{"formula": "Ta5Cu", "sg": "C2/m", "xc": "r2SCAN", "N(EF) [per eV per atom]": 0.79}
{"formula": "monoclinic Y3SiTe2", "sg": "C2/c, No. 15", "xc": "r2SCAN+rVV10", "N(EF) [per eV per atom]": 0.31}
{"formula": "TiCoRh4Zn2", "sg": "P4/mmm", "xc": "r2SCAN", "N(EF) [per eV per atom]": 0.63}
{"formula": "SmCoSi", "sg": "P4/nmm", "xc": "r2SCAN", "N(EF) [per eV per atom]": 0.35}
{"formula": "tetragonal Y2Ni4InGe3", "sg": "P-4m2, No. 115", "xc": "r2SCAN", "N(EF) [per eV per atom]": 0.53}
{"formula": "body-centered cubic Pt", "xc": "r2SCAN", "N(EF) [per eV per atom]": 0.89}
{"formula": "orthorhombic MoCr5", "sg": "Cmmm, No. 65", "xc": "r2SCAN", "N(EF) [per eV per atom]": 0.19}
{"formula": "hexagonal Nb2NiZn3", "sg": "P6_3/mmc, No. 194", "xc": "r2SCAN", "N(EF) [per eV per atom]": 0.67}